Computed values

- Ag2CdSiTe4 (I-42m): an independent-particle absorption spectrum (r2SCAN+rVV10, shifted to HSE06's gap) theoretical energy of the absorption threshold above the fundamental gap 0.07 eV, Δn(589 nm) 0.259, 589 nm refractive index 3.41
- Bi4In15Sb (P4/mmm): r2SCAN+rVV10 volume-normalized absorption cross section of a small nanosphere in water (400–700 nm) 7.3 μm²/μm³, volume-normalized absorption cross section of a small nanosphere in water (700–1350 nm) 1.5 μm²/μm³